According to r2SCAN+U, Fe₃KO₅ in C2/m, monoclinic has a net magnetic moment per formula unit of 0.00 μB.
At the DFT (r2SCAN) level, BaGeSi3O9 in P63 shows a magnetic moment per formula unit of 0.00 μB.
At the DFT (r2SCAN) level, Ni4Rh2Pt3 in C2/m shows a magnetic moment of 6.62 μB/formula unit.
At the DFT (r2SCAN) level, ErSiH in Cmcm, orthorhombic (remark: 4f moments left out) shows a net magnetic moment of 0.00 μB/formula unit.
At the hybrid DFT (HSE06) level, Rh(NO3)3 in R-3c shows a net magnetic moment of 0.00 μB/formula unit.
At the DFT (r2SCAN) level, Cu₂YbSi₂ in I4/mmm, tetragonal shows a magnetic moment of 0.00 μB per formula unit.
According to DFT (r2SCAN), InCu₂Y₂ in P4/mbm, tetragonal has a total magnetic moment per formula unit of 0.00 μB.
According to PBE+D3(BJ), LaCeTeI₂ in R3m, rhombohedral (remark: another spin order may be lower) has a magnetic moment of 1.20 μB per formula unit.
At the r2SCAN+rVV10 level, C16H24Mn3N22O10 in P-1 shows a magnetic moment of 0.00 μB/formula unit.
According to DFT (PBEsol), MnIr4CuGa2 in P4/mmm (remark: not the ground state) has a net magnetic moment of 3.35 μB/formula unit.
At the DFT (PBE) level, Ba3CrN3 in P63/m shows a total magnetic moment of 0.00 μB per formula unit.
At the DFT (PBE) level, SnBaSb₂ in I4̄2d, tetragonal shows a total magnetic moment per formula unit of 0.00 μB.
According to DFT (r2SCAN), MgSi₂O₅ in P1̄, triclinic has a net magnetic moment of 0.00 μB/formula unit.
According to DFT (r2SCAN), Co₂PtNb in Amm2, orthorhombic (remark: another spin order may be lower) has a magnetic moment of 1.88 μB/formula unit.
According to DFT (r2SCAN), Be₂MnSi in I4̄m2, tetragonal has a total magnetic moment of 0.00 μB/formula unit.
At the PBEsol+SOC level, AlZnFe₃Ca in P2/m, monoclinic (remark: another spin order may be lower) shows a net magnetic moment of 6.13 μB/formula unit.